First-principles data

Crystal, Symmetry, Theory, Magnetic moment [μB per formula unit]
MnAgCs2F6, "I4/mmm, No. 139", r2SCAN+U, 4.0
RuLa4, "I41/amd, No. 141", DFT (r2SCAN), 0.00